Computed values

Al₂PSb (space group P-4m2), at 1 GPa
functional: PBE+D3
calculated direct band gap: 0.611 eV

LiCu2P2 (space group I4/mmm)
functional: GGA-PBEsol
N(E) within ~0.2 eV of E_F: 0.189 states/eV per atom
directionally averaged bare plasma frequency: 4.870 eV
intraband plasma energy for polarisation parallel to the basal plane: 4.806 eV
free-carrier plasma energy in the c direction: 4.995 eV
ρ_0λ averaged over transport directions: 17.05 10⁻¹⁶ Ω m²
bulk resistivity × MFP, basal plane: 17.45 10⁻¹⁶ Ω m²

Zr₅Sn₃N (space group P6₃/mcm)
functional: r²SCAN
crystallographic density D_x: 7.67 g/cm^3
formation energy ΔE_cp relative to the most competing phases: -18 meV per atom
atomisation energy per atom: 5.73 eV atom⁻¹
Fermi-level density of states: 0.50 per eV per atom

Ga4TeSe3 (space group P3m1), Cl substituting for Te, 1 in 4
functional: PBE+D3(BJ)
energy of substitution: -0.2 eV

SrCaSi (space group Pnma), neutral Sr-site vacancy, 24-atom cell
functional: r²SCAN
calculated largest E_g near the Fermi energy: 0.686 eV
calculated electronic gap between occupied and empty levels: 0.000 eV

Cs₂Te₃ (space group Cmc2₁)
functional: DD-r2SCANH with spin-orbit coupling
calculated energy gap: 1.5 eV

NiAuSn8 (space group C222), (010) surface, 17.5 Å film
functional: DFT-LDA
remark: doubtful
N(E) within ~0.2 eV of E_F: 0.470 states/eV per atom

Ti₂WS₈ (space group Pm), temperature: 300
functional: Boltzmann equation in r2SCAN+rVV10
Tr(κ_L)/3 at 300 K from DFT (r2SCAN) and the Boltzmann transport equation: 11.62 W m-1 K-1
lattice thermal conductivity along the least conductive direction at 300 K (BTE, r2SCAN): 0.64 W m-1 K-1
mode-averaged phonon linewidth normalized by frequency at 300 K in r2SCAN with van der Waals corrections: 2.5 %
relative coherence contribution to the lattice thermal conductivity at 300 K (BTE, r2SCAN): 3 %

BaMgS₂ (space group Cmc2₁)
functional: r2SCAN+rVV10
total (electronic + ionic) dielectric constant: 14

Pd₂PtS₆ (space group P2₁/c)
functional: HSE
calculated energy gap: 1.8 eV

Mg₂P₂Se₆ (space group P-31m)
functional: r2SCAN+rVV10, with polar phonons by Feynman's polaron
Fröhlich polaron mass for electrons: 0.636 m₀
m_pol* (large hole polaron): 0.815 m₀

NaTaS₂ (space group P6₃/mmc)
functional: r²SCAN
remark: without LO-TO splitting
highest phonon wavenumber at q = 0 (without LO–TO splitting): 395 cm^-1